Computed values

Task: estimate the DFT-r2SCAN result for ScCdSn (Cmmm).
Answer: computed band gap with spin-orbit coupling 0.00 eV

Task: estimate the DFT-HSE06 result for a randomly substituted solid solution of Sc₁.₂₅Lu₀.₇₅O₃ (Ia-3).
Answer: computed band gap with spin-orbit coupling 5.63 eV

Q: What does DFT-HSE06 give for Sr₄ZrTi₃O₁₂ (Pmmm)?
A: The computed band gap with spin-orbit coupling is 3.57 eV, the density is 5.20 g/cm³ and the energy above competing phases is 25 meV/atom.

Task: estimate the DFT-r2SCAN result for V₅W₄Cr (P4/mmm).
Answer: computed band gap with spin-orbit coupling 0.00 eV

Q: What does DFT-r2SCAN give for CaPtP (I4₁md)?
A: The computed band gap with spin-orbit coupling is 0.00 eV.

Q: What does r2SCAN+rVV10 give for Ba₂MgPt (P3m1)?
A: The computed band gap with spin-orbit coupling is 0.00 eV.

Task: estimate the r2SCAN+rVV10 result for Mn5Te8 (P-3m1).
Answer: computed band gap with spin-orbit coupling 0.00 eV

Q: What does DFT-HSE06 give for PdPt3In2Te6 (P-3m1)?
A: The computed band gap with spin-orbit coupling is 0.00 eV.

Task: estimate the DFT-HSE06 result for a randomly substituted solid solution of BN₀.₉₂₃As₀.₀₇₇ (F-43m).
Answer: computed band gap with spin-orbit coupling 3.86 eV

Task: estimate the DFT-r2SCAN result for VWMn₄ (F-43m).
Answer: computed band gap with spin-orbit coupling 0.00 eV

Task: estimate the DFT-r2SCAN result for RbV₂TeO₈ (P-3).
Answer: computed band gap with spin-orbit coupling 0.00 eV

Task: estimate the DFT-r2SCAN result for TaV₂Ge₆ (C222).
Answer: computed band gap with spin-orbit coupling 0.00 eV

Task: estimate the DFT-r2SCAN result for TaW₄Mo₃ (Pmmm).
Answer: computed band gap with spin-orbit coupling 0.00 eV

Task: estimate the DFT-HSE06 result for a randomly substituted solid solution of CuIn₀.₇₅B₀.₂₅S₂ (I-42d).
Answer: computed band gap with spin-orbit coupling 1.58 eV

Q: What does DFT-HSE06 give for BaCaSn (P-62m)?
A: The computed band gap with spin-orbit coupling is 0.00 eV.

Task: estimate the DFT-r2SCAN result for TmPtIn (P-62m) (remark: 4f levels left out).
Answer: computed band gap with spin-orbit coupling 0.00 eV

Task: estimate the DFT-r2SCAN result for CaMg₅Sn₆ (Immm).
Answer: computed band gap with spin-orbit coupling 0.00 eV

Q: What does DFT-HSE06 give for Y5BiSb4 (Immm)?
A: The computed band gap with spin-orbit coupling is 0.00 eV.

Q: What does DFT-r2SCAN give for ZrIrCuAl (F-43m)?
A: The computed band gap with spin-orbit coupling is 0.00 eV.

Task: estimate the DFT-r2SCAN result for Mg₄Ga₂Sn₃ (P-1).
Answer: computed band gap with spin-orbit coupling 0.00 eV

Task: estimate the DFT-r2SCAN result for HfCo6Al5 (Cmmm).
Answer: computed band gap with spin-orbit coupling 0.00 eV

Q: What does DFT-r2SCAN give for TiTa₂Nb (P4/mmm)?
A: The computed band gap with spin-orbit coupling is 0.00 eV.

Task: estimate the DFT-r2SCAN result for Au₅Ge₂ (C2/c).
Answer: computed band gap with spin-orbit coupling 0.00 eV

Task: estimate the DFT-r2SCAN result for LaPd₂Au (Pmma).
Answer: computed band gap with spin-orbit coupling 0.00 eV

Task: estimate the r2SCANh result for Bi₈Ga₁₄TiRuO₃₆ (P2).
Answer: computed band gap with spin-orbit coupling 1.72 eV, density 7.16 g/cm³ and energy above competing phases 11 meV/atom

Q: What does r2SCANh give for CaTi₈Sn₁₅O₃₂ (Cm)?
A: The computed band gap with spin-orbit coupling is 1.88 eV, the density is 5.29 g/cm³ and the energy above competing phases is 53 meV/atom.

Task: estimate the DFT-HSE06 result for Rh₅IrS₈ (F-43m).
Answer: computed band gap with spin-orbit coupling 0.00 eV

Task: estimate the r2SCAN's bands with HSE06's correction to the gap (with spin-orbit coupling) result for Al₂Te₂Se (Cc) (temperature: 600, carriers: electrons, doping: 19).
Answer: computed band gap with spin-orbit coupling 2.73 eV

Q: What does DFT-r2SCAN give for CrNi12Sb3 (P4/mmm)?
A: The computed band gap with spin-orbit coupling is 0.00 eV.

Task: estimate the DFT-r2SCAN result for LaIrPdSn₂ (P4/nmm).
Answer: computed band gap with spin-orbit coupling 0.00 eV

Q: What does DFT-r2SCAN give for BaAuGa₂Si (Imm2)?
A: The computed band gap with spin-orbit coupling is 0.00 eV.

Task: estimate the DFT-r2SCAN result for Ti5SiSb2 (I4/mcm).
Answer: computed band gap with spin-orbit coupling 0.00 eV